| Formula | Symmetry | Functional | Result |
|---|---|---|---|
| lithium hafnium sulfide Li2HfS3 | No. 164 | r2SCAN+rVV10 | volume of the unit cell (Z = 1) 117.8 Å³ |
| cadmium mercury zinc sulfide Cd2HgZnS4 | No. 38 | Stillinger-Weber (force field) | unit cell volume 377.7 Å³; number of atoms in the cell 16 |
| copper cobalt oxide Cu3CoO6 | No. 148 | r2SCAN+U | volume of the unit cell (hexagonal axes) 289.2 Å³; number of formula units Z 3; volume per atom 9.640 Å³ |
| thenardite-type Cd2SiO4 | - | r2SCAN+D3(BJ)-ATM | cell volume V (Z = 8) 695.1 Å³ |